DFT results

When the 151Eu Mössbauer spectrum of Eu5Nb4O15 [#164] is calculated with r2SCAN, the mean isomer shift against EuF3 is -12.4 mm/s.